Calculated properties

r2SCAN + SOC gives Zn$_{2}$Co$_{3}$Ti$_{2}$ in R$\bar{3}$m an orbital moment of Ti for a-axis magnetisation of -0.007 μB. r2SCAN + SOC gives Ir$_{2}$RuFe in P4/mmm a Fe orbital moment for magnetization along the c axis of 0.070 μB and an orbital moment of Fe for a-axis magnetisation of 0.102 μB. r2SCAN + SOC predicts that ReFe$_{3}$Sr$_{4}$O$_{12}$ in Im$\bar{3}$m has an orbital moment of Fe for a-axis magnetisation of 0.017 μB. r2SCAN + SOC predicts that Ra2CrF6 in Cmce has a Cr orbital moment for magnetization along the c axis of -0.027 μB. r2SCAN + SOC predicts that MnCoRuSb in F-43m has an orbital moment of Mn for a-axis magnetisation of 0.022 μB, an orbital moment of Co for a-axis magnetisation of 0.041 μB and an orbital moment of Ru for a-axis magnetisation of -0.045 μB. r2SCAN + SOC predicts that CoVP$_{2}$ in Pmc2$_{1}$ has an orbital moment of V for a-axis magnetisation of -0.002 μB, an orbital moment of Co for a-axis magnetisation of 0.004 μB, a V orbital moment for magnetization along the b axis of -0.002 μB and a Co orbital moment for magnetization along the b axis of 0.004 μB. r2SCAN + SOC predicts that La2FeZnN in P4/mmm has a Fe orbital moment for magnetization along the c axis of 0.057 μB. r2SCAN + SOC gives TaMn$_{2}$Se$_{6}$ in C2/m a Ta orbital moment for magnetization along the b axis of -0.025 μB. r2SCAN + SOC predicts that Fe$_{5}$Ta in F$\bar{4}$3m has an orbital moment of Ta for a-axis magnetisation of -0.034 μB. r2SCAN + SOC predicts that Co$_{2}$Zr$_{2}$Mg in P4/mbm has a Zr orbital moment for magnetization along the c axis of 0.002 μB, a Co orbital moment for magnetization along the c axis of 0.056 μB, an orbital moment of Zr for a-axis magnetisation of -0.001 μB and an orbital moment of Co for a-axis magnetisation of 0.050 μB. r2SCAN + SOC predicts that CrBi$_{2}$Na$_{3}$Se$_{6}$ in C2/m has an orbital magnetic moment of chromium with spins along [1 0 0.05] of -0.006 μB and a Cr orbital moment for magnetization along the b axis of -0.007 μB. r2SCAN + SOC predicts that V$_{11}$Ti$_{2}$ in R$\bar{3}$m has a Ti orbital moment for magnetization along the c axis of -0.007 μB and an orbital moment of Ti for a-axis magnetisation of -0.006 μB.